Computed values

Compound  Symmetry  System  Theory  Remark  Result  observed
trigonal Pt$_5$SSe$_8$Te  P3m1, no. 156  -1% equibiaxial strain in (0001)  DFT (LDA)  doubtful  DOS within ~0.4 eV of E$_F$ 0.296 states/eV per atom  -
orthorhombic Zn$_{11}$La$_3$  Immm, no. 71  -  DFT (r2SCAN)  -  formation enthalpy -0.35 eV/atom  -
trigonal Bi$_2$Mn$_2$Ca  P$\bar{3}$m1, no. 164  -  WC  not the ground state  magnetic moment per atom 1.86 μ_B/atom  -
monoclinic Ga$_2$Ag$_2$S$_3$Te  C2, no. 5  +1.5% equibiaxial strain in (010)  DFT (PBEsol)  -  lowest optical-branch frequency at the BZ center (negative for an imaginary mode) 24.04 cm^-1  -
monoclinic Au$_2$BaGeSe$_2$S$_2$  C2, no. 5  hole transport  r2SCAN + spin-orbit coupling  The undoped crystal's own electrons and holes change the coefficient by 10 μV/K or more up to 10¹⁸ per cm³ at 900 K, and the second set's often at heavier doping and lower temperature too. Those values hang on the gap, and on giving electrons and holes the same relaxation time. r2SCAN usually makes a gap too narrow. HSE06 gives these bands a gap of 1.38 eV  (PF/τ)_max (300 K) 3.8 ×10¹⁰ W/(m K² s); (PF/τ)_max (600 K) 9.6 ×10¹⁰ W/(m K² s); (PF/τ)_max (900 K) 16 ×10¹⁰ W/(m K² s)  -
Ta4WSe10  Cm  -  hybrid DFT (HSE06)  -  magnitude of the largest Ta magnetic moment within atomic spheres 0.46 μ_B  -
tetragonal Zr$_8$Sc$_2$O$_{19}$  P$\bar{4}$m2, no. 115  -  DFT (r2SCAN)  -  average LO phonon energy 71 meV  -
monoclinic Ga$_3$KI$_8$  C2/m, no. 12  -  r2SCAN+rVV10  -  cell volume per atom 43.2 A^3/atom  -
SrPb2Te3  P-3m1  -  N12-SX  -  calculated band gap E$_g$ 1.76 eV  -
tetragonal Pt$_7$HfCa$_2$As$_3$  I$\bar{4}$m2, no. 119  -  DFT (r2SCAN)  -  unscreened Drude plasma energy 2.81 eV; minimum unscreened plasma energy over polarizations 2.33 eV; lowest-energy plasmon 14.07 eV; solar energy absorption of an opaque layer 47 %; visible light transmittance of a 10 nm film 23 %; spectral extent of optical hyperbolicity 0.00 eV  -
C15 ScIr2  Fd-3m  -  DFT (PBEsol)  -  theoretical density 14.52 g/cc; ⟨d$_{NN}$⟩ 2.738 angstrom; a 7.324 angstrom; ⟨d$_{NN}$⟩ (Sc site, 16-fold coordination) 3.070 angstrom  a = 7.348 Å (C15)
orthorhombic Pt$_3$Ti$_2$  Cmcm, no. 63  -  PET-OMat-S (machine-learned potential)  -  cell volume per atom 15.9 A^3/atom  -